At the r2SCAN level, LuCuO3 (lutetium copper oxide) (Pbcm, No. 57) shows a reciprocal of the direction-averaged inverse hole effective mass of 1.142 m_e and an optical transition energy (median) of 2.829 eV.
According to r2SCAN, Mg4Ir7P6 (magnesium iridium phosphide) (Im-3m, No. 229) has a real part of the relative permittivity at 633 nm of 18 and an optical dielectric constant (imaginary part, 633 nm) of 18.
At the r2SCAN level, the (101) surface of CaRh2Sn2 (P4/nmm) (ending in 2 Ca over RhSn and, on the other side, ending in RhSn over RhSn and RhSn) shows an average surface energy of 1.11 J m⁻² and an average tensile surface stress (τ_11 + τ_22)/2 of 0.7 N/m.
According to PBEsol, ordered Li2ScAlSe1.5S2.5 (P1, No. 1) has an E_f of -1.34 eV atom⁻¹.
According to r²SCAN+D3(BJ), Zr2TiSe3Te3 (P3m1, No. 156) (under 4.5 GPa pressure) has a relative volume variation of -10.28 %.
At the r2SCAN level, Lu2HgS4 (Fd-3m) shows a mean Bader atomic volume of lutetium of 13.7 Å^3, a mean Bader atomic volume of mercury of 25.6 Å^3 and a mean Bader atomic volume of sulfur of 29.3 Å^3.
At the PBEsol level, In3AlP3Bi (R3m, No. 160) shows an arithmetic mean of the Voigt and Reuss shear moduli of 27.12 GPa, an E_Hill of 70.54 GPa, a C11 of 98.21 GPa, a C12 of 40.40 GPa, a C13 of 35.93 GPa and a C33 of 110.2 GPa.
According to r2SCAN, RuPt8 intermetallic (I4/mmm, No. 139) has a Ru local moment of 2.15 μ_B.
At the r2SCAN level, the (0001) surface of KLuS2 (R-3m) (ending in half a plane of K over S) (remark: The ionisation energy lies outside the usual range, so it may be wrong) shows a mean of the two principal surface stresses (tension positive) of -0.1 N/m.
At the r²SCAN shifted to the HSE06 gap level, Sc2Se3 (scandium selenide) (P-1, No. 2) shows a calculated optical absorption onset relative to E_g of 0.73 eV, a direct absorption edge (α = 10 μm⁻¹) of 2.59 eV, an α_direct at λ = 589 nm of 0.00 per μm and an ideal PCE at 0.5 μm absorber thickness (direct transitions only) of 9.7 %.
At the r2SCAN level, Ca2Au3Ga4Al intermetallic (P-4m2, No. 115) shows a volume of 19.9 Å³/atom.
According to r²SCAN+rVV10, Na5AgBr6 (C2/m) has an E_hull of 7 meV per atom, a cohesive energy of 3.04 eV atom⁻¹ and a calculated density of 3.85 g cm⁻³.